PBEsol gives Pb2HfZrO6 (Amm2) (2 + 2 superlattice) a formation energy of -2.55 eV atom⁻¹. MACE-MPA-0+D3(BJ) (machine-learned potential) gives BeZn3Te4 (R3m) a formation energy of -0.34 eV atom⁻¹.